DFT results

When palladium(II) iodate in Pbca, orthorhombic is calculated with r2SCAN + SOC, the SOC-induced valence-band spin splitting is 0.00 meV, the valence-band spin-splitting strength α$_{v}$ is 0.00 eV Å, the spin-orbit-induced spin splitting in the conduction band is 0.00 meV and the conduction-band spin-splitting coefficient α is 0.00 eV Å. When lead hexacyanoferrate(II) in P-3, trigonal is calculated with r2SCAN + SOC, the SOC-induced valence-band spin splitting is 0.00 meV, the valence-band spin-splitting strength α$_{v}$ is 0.00 eV Å, the spin-orbit-induced spin splitting in the conduction band is 0.00 meV and the conduction-band spin-splitting coefficient α is 0.00 eV Å. When AuBrF$_{2}$ in C2/m, monoclinic is calculated with r2SCAN + SOC, the SOC-induced valence-band spin splitting is 0.00 meV, the valence-band spin-splitting strength α$_{v}$ is 0.00 eV Å, the spin-orbit-induced spin splitting in the conduction band is 0.00 meV and the conduction-band spin-splitting coefficient α is 0.00 eV Å. When ZnIn2O4 in Pnma is calculated with r2SCAN + SOC, the SOC-induced valence-band spin splitting is 0.00 meV, the valence-band spin-splitting strength α$_{v}$ is 0.00 eV Å, the spin-orbit-induced spin splitting in the conduction band is 0.00 meV and the conduction-band spin-splitting coefficient α is 0.00 eV Å. We ran r2SCAN + SOC on Ac2CdZrO6 in P21/c and found that its SOC-induced valence-band spin splitting is 0.00 meV, its valence-band spin-splitting strength α$_{v}$ is 0.00 eV Å, its spin-orbit-induced spin splitting in the conduction band is 0.00 meV and its conduction-band spin-splitting coefficient α is 0.00 eV Å. We ran r2SCAN + SOC on CaHClF2 in P21/m and found that its SOC-induced valence-band spin splitting is 0.00 meV, its valence-band spin-splitting strength α$_{v}$ is 0.00 eV Å, its spin-orbit-induced spin splitting in the conduction band is 0.00 meV and its conduction-band spin-splitting coefficient α is 0.00 eV Å. When AuRb$_{2}$S$_{4}$Sb in Pbcm, orthorhombic is calculated with r2SCAN + SOC, the SOC-induced valence-band spin splitting is 0.00 meV, the valence-band spin-splitting strength α$_{v}$ is 0.00 eV Å, the spin-orbit-induced spin splitting in the conduction band is 0.00 meV and the conduction-band spin-splitting coefficient α is 0.00 eV Å. We ran r2SCAN + SOC on the lead magnesium iodide PbMgI$_{4}$ in C2/m, monoclinic and found that its SOC-induced valence-band spin splitting is 0.00 meV, its valence-band spin-splitting strength α$_{v}$ is 0.00 eV Å, its spin-orbit-induced spin splitting in the conduction band is 0.00 meV and its conduction-band spin-splitting coefficient α is 0.00 eV Å.